Calculated properties

A self-trapped electron in monoclinic AlNbO4 (C2/m) was studied in r2SCAN meta-GGA, where its trapping energy equals 0.42 eV, its level depth from the CBM (E_CBM − E) equals 1.25 eV, its lattice distortion energy equals 0.83 eV and its hopping barrier equals 0.12 eV.
Within r²SCAN+rVV10, a self-trapped hole (STH) in Mg₂TeSe (#8) (remark: no self-trapped carrier was found) is found to have a trapping energy of 0.00 eV.
A self-trapped electron polaron in In₃AgP₂Se₂ (#115) was studied in r²SCAN+rVV10 (remark: no self-trapped carrier was found), where its trapping energy equals 0.00 eV.
Within r2SCAN meta-GGA, a self-trapped electron polaron in Zn₂GeSiN₄ (#4) (remark: no self-trapped carrier was found) is found to have a trapping energy of 0.00 eV.